Simulation summary

Q: What does HSE give for orthorhombic SnAlZn₂Ca (F222, no. 22)?
A: The unit-cell volume (20 atoms) is 425.7 Å³ and the volume per atom is 21.28 Å³.